Simulation summary

Within HSE06 hybrid DFT, In2BiSbS6 [Pmn21] (remark: without LO-TO splitting) is found to have a highest-frequency Γ mode without LO–TO splitting of 340 1/cm.

Within r2SCAN+rVV10, the 1L PtTe2/TaS2 interface is found to have a Wad (unrelaxed) of 0.360 J/m^2, a height of the monolayer above the substrate surface of 3.232 Å, a contact work function of 6.137 eV and a change in vacuum level upon adsorption of the 2D material of -1.201 eV.

SrRhCu2 [Pmmn] was studied in r2SCAN meta-GGA, where its volume equals 19.9 A^3/atom.

Ni4AgSb [C2/m] was studied in MACE-MPA-0 (machine-learned potential), where its lowest q = 0 optical phonon frequency ν_opt (minus sign if imaginary) equals 51.60 1/cm.

In experiments on unstrained BiVO4 (phase not stated), the refractive index is 2.45 (at 670 nm, mean index). tetragonal zircon bismuth vanadate [I41/amd] (+0.8% biaxial strain in the (001) plane) was studied in r2SCAN meta-GGA, where its lowest q = 0 optical phonon frequency ν_opt (minus sign if imaginary) equals 63.70 1/cm, its average high-frequency dielectric constant equals 5.273, its n∞ (orientational average) equals 2.296 and its double refraction (ne − no) equals 0.325.

Within r2SCAN shifted to the HSE06 gap + spin-orbit coupling, NaPb2LaBr8 [P2/m] is found to have a refractive index n (λ → ∞) of 2.03, an electronic part of the relative permittivity (εel) of 4.13, a n(589 nm) of 2.13, a long-wavelength birefringence of 0.037, a birefringence value (Δn) at λ = 589 nm of 0.041 and an Abbe no. of 13.

Zr2Ti3Nb2 [C2/m] was studied in r2SCAN meta-GGA, where its single-crystal elastic constant C44 equals 25.8 GPa, its single-crystal elastic constant C55 equals 22.3 GPa, its single-crystal elastic constant C66 equals 26.2 GPa, its single-crystal elastic constant C15 equals -11.2 GPa, its single-crystal elastic constant C25 equals 17.9 GPa and its single-crystal elastic constant C35 equals 1.3 GPa.

Within SCAN+rVV10, a (100)-oriented film of Mg4Pt2Ga3 (about 14 Å thick (on the ordered crystal's own axes), with Li for the outermost Mg) is found to have a vacuum work function of 3.15 eV.

Within r2SCAN+U, Ca3Cd3CoO8 [R-3m] is found to have an energy above the ground-state hull of 55 meV atom⁻¹ and a crystallographic density Dx of 5.33 g/cc.

Within PET-OMat-S (machine-learned potential), CaMg3Hf4Co6 [Pm] is found to have an E_form of -0.01 eV per atom.

Within r2SCAN+rVV10 with HSE06 band edges, As(Se) in RbAgSe4 [P212121] (site 4a at 0.14 0.36 0.82) is found to have a no. of unpaired electrons for defect charge +1 of 0.00, a no. of unpaired electrons for defect charge 0 of 1 and a no. of unpaired electrons for defect charge -1 of 0.00.

Within HSE06 hybrid DFT, C12H22Cl2CoN2O12 [P-1] is found to have a magnitude of the largest Co magnetic moment within atomic spheres of 2.66 Bohr magnetons.

Mn3OF5 [P1] was studied in r2SCAN+U, where its shortest Mn–O bond length equals 1.82 Å and its shortest Mn–F bond length equals 1.97 Å.

S(N) in Rb2Pt(CN)4 (rubidium tetracyanoplatinate) [Imma] (site 8g at 0.25 0.53 0.25, in equilibrium with the phases into which the crystal would decompose) was studied in r2SCAN with HSE06 band edges, where its formation energy in the +1 charge state with the Fermi level at the valence band maximum equals 1.50 eV, its formation energy in the 0 charge state with the Fermi level at the valence band maximum equals 3.51 eV and its formation energy in the -1 charge state with the Fermi level at the valence band maximum equals 7.01 eV.

Zr2NbCN2 [I4/mmm] was studied in r2SCAN meta-GGA, where its crystallographic density Dx equals 7.36 g/cc, its atomization energy per atom equals 7.33 eV per atom and its DOS at EF equals 0.294 per eV per atom.

Si0.55B0.23Al0.22O1.78 glass was studied in r2SCAN+rVV10 (remark: a learned potential made the glass), where its dens. equals 2.203 g/cc, its Young's modulus E equals 58.123 GPa, its mean cationic coordination number ⟨CN⟩ equals 3.804, its average bond length d_avg equals 1.604 Å and its formation energy per atom equals -2.893 eV per atom.